Calculated properties

At the HSE level, TlFeMo2O8 (Pnma) shows a computed Eg (direct) of 3.70 eV and a computed Eg (with SOC) of 3.68 eV.